Calculations on Mn3Ge5 (P-4n2) with r²SCAN yield a conventional cell volume of 481.6 Å³ and a number of atoms in the cell of 32. Calculations on Sn3HgTl2Br8 (R3m) with r²SCAN+rVV10 yield a conventional cell volume (hexagonal axes) of 1638 Å³, a number of atoms in the cell of 42 and a volume per atom of 39.00 Å³. With r²SCAN+D3, we obtain for NiLaC2 (Amm2) a conventional cell volume (8 atoms) of 109.8 Å³. With HISS, we obtain for SbNbO4 (Cmc21) a conventional cell volume of 328.7 Å³, a number of formula units Z of 4 and a volume per atom of 13.70 Å³. With r²SCAN, we obtain for BaSiP2O8 (C2/m) a conventional cell volume of 299.2 Å³ and a number of atoms in the cell of 24. Calculations on GaRuMg (Cmcm) with r²SCAN yield a conventional cell volume (12 atoms) of 187.2 Å³. With PBE, we obtain for CdCsF2I (Pmmm) a conventional cell volume of 277.4 Å³, a number of atoms in the cell of 10 and a volume per atom of 27.74 Å³. With r²SCAN, we obtain for AuLaSb (P6_3/mmc) a conventional cell volume of 325.3 Å³, a number of atoms in the cell of 12 and a volume per atom of 27.11 Å³.